At the PBE level, O3-CrKS2 shows a cell volume V (hexagonal axes, Z = 3) of 247.6 Å³ and a volume per atom of 20.63 Å³. At the r2SCAN level, Zr2Si (I4/mmm) shows a cell volume V of 234.0 Å³, a number of formula units Z of 4 and a volume per atom of 19.50 Å³.